Calculated properties

compound & symmetry & theory & remark & result \\
\hline
Ba3Cr2ZrO9 & C2 & r2SCAN+U & - & E_above_hull 67 meV atom⁻¹; mass density 6.42 g/cc \\
AgScPbO₄ & #82 & WC & doubtful: it relaxed to a cell whose proportions differ from the given one's by over 8% & enthalpy of formation -1.4 eV atom⁻¹ \\
SiO₂ (001) [P4₁2₁2] deposited on cubic Bi₄Si₃O₁₂ (100) & - & r2SCAN+rVV10 & - & work of separation W_sep 0.86 J/m²; minimum interfacial distance 1.63 Å; interface dipole barrier 0.75 eV \\
Zr5Ge2Bi2 & Cmce & r2SCAN & - & Zr 4d contribution to N(EF) in states per eV per Zr atom 0.92; Ge 4s contribution to N(EF) in states per eV per Ge atom 0.014; Ge 4p contribution to N(EF) in states per eV per Ge atom 0.13; Bi 6s contribution to N(EF) in states per eV per Bi atom 0.013; Bi 6p contribution to N(EF) in states per eV per Bi atom 0.15 \\